ReVCl6 in P31m was studied in r²SCAN+rVV10, where its unit-cell volume equals 189.5 Å³ and its number of atoms in the cell equals 8.

KNaHfF6 in P-31c was studied in DFT-r2SCAN, where its unit-cell volume (18 atoms) equals 313.9 Å³.

rock salt EuO was studied in optB86b-vdW, where its unit-cell volume (8 atoms) equals 125.8 Å³.

Within AM05, hcp Tc in P63/mmc is found to have a unit-cell volume of 27.60 Å³ and a number of atoms in the cell of 2.

BaHN in I4mm was studied in DFT-PBEsol, where its unit-cell volume equals 100.8 Å³ and its number of atoms in the cell equals 6.

Fe2ZnSe4 in C2/m was studied in DFT (LDA), where its unit-cell volume equals 235.6 Å³ and its number of formula units Z equals 2.

Within PET-MAD-S 1.6+D3(BJ) (machine-learned potential), β-GaS is found to have a unit-cell volume of 170.2 Å³ and a number of atoms in the cell of 8.

LiBiO3 in R-3c was studied in DFT-PBEsol, where its unit-cell volume (hexagonal axes) equals 359.8 Å³, its number of atoms in the cell equals 30 and its volume per atom equals 11.99 Å³.

CuPd2Ta in I4/mmm was studied in r²SCAN+SOC, where its unit-cell volume equals 116.1 Å³ and its number of atoms in the cell equals 8.

Pb5GeTe6 in C2/m was studied in DFT-PBEsol, where its unit-cell volume (Z = 2) equals 770.7 Å³ and its volume per atom equals 32.11 Å³.

CoPtCu2 in Pmmm was studied in EAM (force field), where its unit-cell volume equals 47.58 Å³, its number of formula units Z equals 1 and its volume per atom equals 11.90 Å³.

Ag2ClBr in Imma was studied in GFN1-xTB (tight binding), where its unit-cell volume equals 750.5 Å³ and its number of formula units Z equals 8.

Ga5NAs3P in R3m was studied in BEEF-vdW, where its unit-cell volume (hexagonal axes, Z = 3) equals 631.8 Å³.

Within DFT-PBEsol, TlBaSb in Cmc21 is found to have a unit-cell volume of 445.9 Å³, a number of atoms in the cell of 12 and a volume per atom of 37.16 Å³.

LiScMo3O8 in P3m1 was studied in DFT-r2SCAN, where its unit-cell volume (Z = 1) equals 140.5 Å³ and its volume per atom equals 10.81 Å³.

Within DFT-r2SCAN, YCa2Se3 in P-3m1 is found to have a unit-cell volume (Z = 1) of 150.8 Å³.